Q: What does LDA give for Al4Ga2AsSb5 [P3m1, trigonal]?
A: The theoretical band-gap energy is 0.28 eV.

Q: What does r²SCAN give for NiLuSi [Pnma, orthorhombic]?
A: The theoretical band-gap energy is 0.00 eV.

Q: What does r²SCAN give for BeFe2W [Fm-3m, cubic]?
A: The theoretical band-gap energy is 0.00 eV.

Experimentally, unstrained InS (orthorhombic, Pnnm) has a band gap of 2.07 eV (4.2 K).
Task: estimate the HSE result for InS [Pnnm, orthorhombic] (+1% biaxial strain parallel to (001)).
Answer: theoretical band-gap energy 2.20 eV